Computed values

We ran r2SCAN+SOC on Fe3F8·2H2O (space group P-1) and found that its magnetic anisotropy constant K is 0.55 MJ/m³, its magnetocrystalline anisotropy energy is 0.21 meV per magnetic atom, its anisotropy field Ba is 5.2 T, its κ (magnetic hardness) is 3.12, its theoretical maximum energy product is 14 kJ/m³ and its magnetic polarization J (spin only) is 0.27 T. When BaFeNiAs2 (barium iron nickel arsenide) (space group I-4m2) is calculated with r2SCAN+SOC, the magnetic anisotropy constant K is -0.44 MJ/m³ and the magnetocrystalline anisotropy energy is -0.28 meV per magnetic atom. We ran r2SCAN+SOC on CrTi2Te6 (chromium titanium telluride) (space group P-3m1) and found that its magnetic anisotropy constant K is -0.88 MJ/m³, its magnetocrystalline anisotropy energy is -1.3 meV per magnetic atom and its magnetic polarization J (spin only) is 0.12 T. We ran r2SCAN+SOC on Hf2Mn3Ni (space group R-3m) and found that its magnetic anisotropy constant K is 5.80 MJ/m³, its magnetocrystalline anisotropy energy is 0.84 meV per magnetic atom, its anisotropy field Ba is 15 T, its κ (magnetic hardness) is 2.77, its theoretical maximum energy product is 189 kJ/m³ and its magnetic polarization J (spin only) is 0.97 T.